1T-TiSe2 was studied in PBE0, where its cell volume V equals 73.20 Å³ and its number of atoms in the cell equals 3.
Sn3Ge (space group P-4m2) was studied in r²SCAN, where its cell volume V equals 128.4 Å³ and its number of formula units Z equals 1.
Al5W (space group No. 155) was studied in r²SCAN, where its conventional cell volume (hexagonal axes, Z = 3) equals 272.1 Å³.
Within GGA-PBEsol, Zr3Hg (space group Pm-3n) is found to have a cell volume V (8 atoms) of 168.5 Å³.
Cs2SiTe3 (space group No. 12) was studied in GGA-PBEsol, where its unit cell volume (Z = 4) equals 1043 Å³.
Within GGA-PBE, Ga2ScYN4 (space group No. 10) is found to have a conventional cell volume of 92.30 Å³, a number of formula units Z of 1 and a volume per atom of 11.54 Å³.
Within r²SCAN, Cs2Ba4CuZn4Ge4Si25 (space group I-4) is found to have a volume of the unit cell (Z = 2) of 1733 Å³.
Within GGA-PBEsol, In6Cu2YLa (space group No. 38) is found to have a conventional cell volume (Z = 2) of 452.5 Å³ and a volume per atom of 22.62 Å³.
Zn2FeP2O8 (space group No. 2) was studied in r²SCAN+U, where its volume of the conventional unit cell (13 atoms) equals 157.3 Å³ and its volume per atom equals 12.10 Å³.
Within r²SCAN+D3(BJ), gray Se (remark: doubtful: it relaxed to a cell whose proportions differ from the given one's by over 8%) is found to have a unit cell volume (3 atoms) of 81.04 Å³.
Within r²SCAN, K3AgSnS4 (space group P2/c) is found to have a volume of the conventional unit cell of 552.4 Å³ and a number of formula units Z of 2.
Within HSE, MnRh5 (space group No. 164) (remark: doubtful) is found to have a conventional cell volume (Z = 1) of 82.75 Å³.
YCe2Na3Se6 (space group No. 12) was studied in r²SCAN+rVV10, where its unit cell volume equals 639.8 Å³ and its number of formula units Z equals 2.
Within r²SCAN, Pt3B2 (space group No. 167) is found to have a conventional cell volume (hexagonal axes) of 368.4 Å³ and a number of atoms in the cell of 30.
Within HSE, hexagonal Gd2O3 (space group P-3m1) is found to have a unit cell volume (5 atoms) of 71.05 Å³.
Within SevenNet-l3i5+D3(BJ) (machine-learned potential), GaIn4BN6 (space group No. 143) is found to have a volume of the conventional unit cell (Z = 1) of 156.2 Å³ and a volume per atom of 13.02 Å³.